KVTe3 in C2221
functional: HSE06
volume of the unit cell (20 atoms): 632.1 Å³
volume per atom: 31.60 Å³